Calculated properties

1. HfSi$_2$V (Pmmm, No. 47): PET-MAD-S 1.6 (machine-learned potential) volume of the conventional unit cell (Z = 1) 60.55 Å³
2. Be$_3$Cd$_3$Se$_2$Te$_4$ (P3m1, No. 156): r²SCAN volume of the conventional unit cell 321.5 Å³, number of atoms in the cell 12